First-principles data

CdZn3O4 (space group P3m1) | PBE+U | unit cell volume 103.4 Å³ | number of formula units Z 1 | volume per atom 12.92 Å³
BaSrPdAg (space group Amm2) | OFR2 | unit cell volume 241.8 Å³ | number of atoms in the cell 8
lithium metathiogermanate (space group Imm2) | GGA-PBEsol | unit cell volume 240.7 Å³ | number of atoms in the cell 12 | volume per atom 20.05 Å³
Ta2V2CrRh (space group Cm) | PET-OMat-S (machine-learned potential) | unit cell volume (24 atoms) 357.2 Å³
ordered Mg0.4Hg0.2Zn0.4S (space group R3m) | PET-OMat-S (machine-learned potential) | unit cell volume (hexagonal axes, 30 atoms) 678.6 Å³
NbMo3Co8 (space group P-4m2) | GGA-PBE | unit cell volume (12 atoms) 147.2 Å³
cadmium tin phosphide (space group R3m) | PET-MAD-S 1.6 (machine-learned potential) | unit cell volume (hexagonal axes, Z = 3) 309.3 Å³
NbCoB (space group P4/nmm) | r²SCAN | unit cell volume 66.06 Å³ | number of atoms in the cell 6